Calculated properties

InGaAlSb3 [Cc] by r2SCAN meta-GGA => cell volume V 744.4 Å³, number of formula units Z 4, volume per atom 31.02 Å³
NaZn3GaSe5 [P2_12_12_1] by r2SCAN+rVV10 => cell volume V 902.4 Å³, number of atoms in the cell 40
Li2C2O4 [P21/c] by r2SCAN meta-GGA => cell volume V (16 atoms) 153.9 Å³
TaAg3 [Pm-3m] by r2SCAN meta-GGA => cell volume V 70.56 Å³, number of formula units Z 1
TaCuGeSi [P4/nmm] by SevenNet-l3i5 (machine-learned potential) => cell volume V 117.2 Å³, number of formula units Z 2, volume per atom 14.65 Å³
SrZrO3 (strontium zirconate) [R-3] by r2SCAN meta-GGA => cell volume V (hexagonal axes) 449.7 Å³, number of atoms in the cell 30
Sr2Co2O5 [Cc] by r2SCAN meta-GGA => cell volume V 478.8 Å³, number of atoms in the cell 36
Sr2Au3Hg [Cm] by r2SCAN meta-GGA => cell volume V 306.5 Å³, number of atoms in the cell 12